- LaNiPO (P4/nmm, #129): r²SCAN minimum eigenvalue of the electron-phonon resistivity tensor ρe-ph at room temperature 39.42 μΩ-cm